DFT results

compound; space group; case; method; remark; result
monoclinic Sc2InYN4; P2/m, no. 10; -; PBEsol; -; volume 12.3 Å³ per atom
rhombohedral Sc2InS; R-3m, no. 166; neutral S vacancy, under sulfur-rich conditions; r2SCAN; -; "energy of formation with atoms fixed at their unrelaxed positions 5.06 eV; change in total magnetic moment 0.0 μ_B"
rhombohedral PdPtAuB; R3m, no. 160; -; r2SCAN; -; incompressibility 168 GPa
Fm-3m Co2MnSi(110) on Pbam Bi2Al4O9(010); -; -; r²SCAN+rVV10; this method failed a lab check: work of separation; work of separation (WoS) 0.53 J m-2
orthorhombic Sr4AgAu3; Pmm2, no. 25; -; r2SCAN; -; "average Bader volume of Sr 21.6 Å³; average Bader volume of Ag 36.8 Å³; average Bader volume of Au 38.8 Å³"
rhombohedral MnAuS2; R-3m, no. 166; -; HSE06; -; calculated E_g (one spin channel) 2.38 eV
cubic InGa7As8; F-43m, no. 216; O at the As position, at (0.13, 0.13, 0.13) on a 16e lattice site; r²SCAN with HSE06 band edges; -; "0–0 transition energy for hole capture starting from charge state -1 0.61 eV; lattice relaxation energy for hole capture by the -1 charge state 0.35 eV; mean energy of the phonons coupled to hole capture by a centre of charge -1 14 meV; lower limit on the Huang–Rhys factor for hole capture by a center of charge -1 24.1; classical activation energy for non-radiative capture of a hole by the defect with charge -1 0.05 eV"
ZnCd3S2Te2; Fmm2; -; PBEsol; -; ΔE_f -0.49 eV atom⁻¹